Calculated properties

Cmmm Nb5B6(010) on P-6m2 WC(10-10) by r2SCAN+rVV10 → work of separation (WoS) 5.27 J/m², shortest distance across the interface 2.03 Å, contact potential difference (CPD) -1.36 eV
orthorhombic Co<sub>2</sub>Si(100) covered by β-W(100) by r2SCAN+rVV10 → work of separation (WoS) 5.77 J/m², shortest distance across the interface 2.35 Å, contact potential difference (CPD) 0.34 eV
pyrochlore Bi<sub>2</sub>Ir<sub>2</sub>O<sub>7</sub>(100) covered by C49 ZrSi<sub>2</sub>(010) by r2SCAN+rVV10 → work of separation (WoS) 4.32 J/m², shortest distance across the interface 1.89 Å, contact potential difference (CPD) 0.05 eV
P21/c Sr2B2O5(101) on Cmc21 Y3GaO6(110) by r2SCAN+rVV10 → work of separation (WoS) 1.51 J/m², shortest distance across the interface 2.34 Å, interface dipole potential -2.00 eV
P63mc CdS(0001)A on R-3m Bi2Te2S(0001) by r2SCAN+rVV10 → work of separation (WoS) 0.355 J/m², shortest distance across the interface 3.16 Å, interface dipole potential 0.684 eV
rhombohedral Sb<sub>2</sub>Te<sub>3</sub>(0001) covered by cubic GeTe(111) by r2SCAN+rVV10 → work of separation (WoS) 0.48 J/m², shortest distance across the interface 3.14 Å
Pm-3m FeCo(110) on P42/mnm RuO2(100) by r2SCAN+rVV10 → work of separation (WoS) 3.28 J/m², shortest distance across the interface 1.90 Å
Ag(001) on Ti-ended Ti5Si3(0001) (Mn5Si3 structure) by r2SCAN+rVV10 → interfacial cleavage energy 2.63 J/m², work of adhesion (capped at twice the metal surface energy) 2.59 J/m², equilibrium wetting angle θ<sub>eq</sub> 0 degrees, interface spacing 1.22 Å
trigonal BaMg<sub>2</sub>As<sub>2</sub>(0001) covered by wurtz-stannite Cu<sub>2</sub>MgSiS<sub>4</sub>(010) by r2SCAN+rVV10 → work of separation (WoS) 0.656 J/m², shortest distance across the interface 2.24 Å, interface dipole potential 0.936 eV
Pm-3m ScPt(110) on P-4m2 AlInP2(112) [zincblende (110)] by r2SCAN+rVV10 (remark: this method failed a lab check: work of separation) → work of separation (WoS) 2.01 J/m²
bcc Cr(110) covered by tetragonal TiAl(110) by r2SCAN+rVV10 → work of separation (WoS) 3.86 J/m², shortest distance across the interface 2.60 Å, contact potential difference (CPD) -0.618 eV
cubic ZnGa<sub>2</sub>O<sub>4</sub>(110) covered by cubic PbSe(110), fit 2 by r2SCAN+rVV10 → work of separation (WoS) 0.772 J/m², shortest distance across the interface 2.35 Å, interface dipole potential -0.338 eV
tetragonal CuGaSe<sub>2</sub>(101) covered by cubic TiCoSb(110) by r2SCAN+rVV10 → work of separation (WoS) 1.35 J/m², shortest distance across the interface 2.28 Å, interface dipole potential -0.520 eV
antiperovskite Na<sub>3</sub>OCl(100) covered by rock-salt MgO(100) by r2SCAN+rVV10 → work of separation (WoS) 0.501 J/m², shortest distance across the interface 2.14 Å, interface dipole potential 0.665 eV
Fm-3m NdTe(100) on P-3m1 La2O3(0001) by r2SCAN+rVV10 (remark: this method failed a lab check: work of separation) → work of separation (WoS) 0.801 J/m²
tetragonal CuInSe<sub>2</sub>(110) covered by cubic AlAs(110), fit 2 by r2SCAN+rVV10 → work of separation (WoS) 0.638 J/m², shortest distance across the interface 2.33 Å, interface dipole potential -0.0634 eV
PbFCl-type CaHBr(001) covered by cubic Ba<sub>2</sub>MgWO<sub>6</sub>(100) by r2SCAN+rVV10 → work of separation (WoS) 0.42 J/m², shortest distance across the interface 2.87 Å, interface dipole potential 0.75 eV
cubic BaSe(100) covered by tetragonal Sr<sub>4</sub>P<sub>2</sub>O(001) by r2SCAN+rVV10 → work of separation (WoS) 1.05 J/m², shortest distance across the interface 3.01 Å, interface dipole potential -0.0311 eV
I4/mmm WSi2(110) on P-4m2 Si3Ge(110) [diamond structure (100)] by r2SCAN+rVV10 (remark: this method failed a lab check: work of separation) → work of separation (WoS) 2.66 J/m²
tetragonal BaO<sub>2</sub>(001) covered by pyrite-type PdAs<sub>2</sub>(100) by r2SCAN+rVV10 (remark: this method failed a lab check: work of separation) → work of separation (WoS) 0.467 J/m²
Pm-3n Mo3Ge(111) on P-3m1 Pr2O2Se(0001) by r2SCAN+rVV10 (remark: this method failed a lab check: work of separation) → work of separation (WoS) 2.96 J/m²
pyrochlore Ca<sub>2</sub>Nb<sub>2</sub>O<sub>7</sub>(110) covered by marcasite-type CuSe<sub>2</sub>(010) by r2SCAN+rVV10 (remark: this method failed a lab check: work of separation) → work of separation (WoS) 0.48 J/m²
tetragonal AgAlSe<sub>2</sub>(110) covered by rhombohedral RbLuO<sub>2</sub>(10-11) by r2SCAN+rVV10 → work of separation (WoS) 1.35 J/m², shortest distance across the interface 1.73 Å, interface dipole potential -3.76 eV
α-Ga(001) covered by tetragonal MoSi<sub>2</sub>(001) by r2SCAN+rVV10 → work of separation (WoS) 1.93 J/m², shortest distance across the interface 2.43 Å, contact potential difference (CPD) 0.40 eV